Calculated properties

| Crystal | Symmetry | Method | Result |
|---|---|---|---|
| Pt3In2Ge | Cmcm, no. 63 | r²SCAN | average QTAIM atomic volume of Pt 21.7 Å^3; average QTAIM atomic volume of In 17.3 Å^3; average QTAIM atomic volume of Ge 13.8 Å^3 |
| Eu2MnH6 | Fm-3m, no. 225 | r²SCAN | average QTAIM atomic volume of Eu 18.7 Å^3; average QTAIM atomic volume of Mn 10.9 Å^3; average QTAIM atomic volume of H 8.1 Å^3 |
| La2Ir3Sn | R-3m, no. 166 | r²SCAN | average QTAIM atomic volume of La 19.8 Å^3; average QTAIM atomic volume of Ir 21.9 Å^3; average QTAIM atomic volume of Sn 17.5 Å^3 |
| Ca2RhGa3 | R-3m, no. 166 | r²SCAN | average QTAIM atomic volume of Ca 13.6 Å^3; average QTAIM atomic volume of Rh 23.9 Å^3; average QTAIM atomic volume of Ga 20.8 Å^3 |
| GeNTe | C2/m | r2SCAN+rVV10 | average QTAIM atomic volume of Ge 21.5 Å^3; average QTAIM atomic volume of N 19.2 Å^3; average QTAIM atomic volume of Te 38.5 Å^3 |
| UO2(O2)·4H2O | C2/c, no. 15 | r2SCAN+rVV10 | average QTAIM atomic volume of U 14.3 Å^3; average QTAIM atomic volume of O 16.4 Å^3; average QTAIM atomic volume of H 1.6 Å^3 |
| Li5CuS3 | C2/c, no. 15 | r²SCAN | average QTAIM atomic volume of Li 3.4 Å^3; average QTAIM atomic volume of Cu 15.5 Å^3; average QTAIM atomic volume of S 33.8 Å^3 |
| Y3SbP | Pnma, no. 62 | r2SCAN+rVV10 | average QTAIM atomic volume of Y 18.7 Å^3; average QTAIM atomic volume of Sb 42.3 Å^3; average QTAIM atomic volume of P 30.7 Å^3 |
| Ag2Zn4Ga5 | C2/m, no. 12 | r²SCAN | average QTAIM atomic volume of Ag 18.5 Å^3; average QTAIM atomic volume of Zn 15.6 Å^3; average QTAIM atomic volume of Ga 17.4 Å^3 |
| L12 PaIr3 | - | r²SCAN | average QTAIM atomic volume of Pa 15.9 Å^3; average QTAIM atomic volume of Ir 17.1 Å^3 |
| Rb2CaHgBr6 | P21/c | r2SCAN+rVV10 | average QTAIM atomic volume of Rb 28.6 Å^3; average QTAIM atomic volume of Ca 13.6 Å^3; average QTAIM atomic volume of Hg 20.8 Å^3; average QTAIM atomic volume of Br 39.9 Å^3 |
| Ca2(O2)F5 | Cmmm, no. 65 | r²SCAN | average QTAIM atomic volume of Ca 11.9 Å^3; average QTAIM atomic volume of O 12.4 Å^3; average QTAIM atomic volume of F 17.3 Å^3 |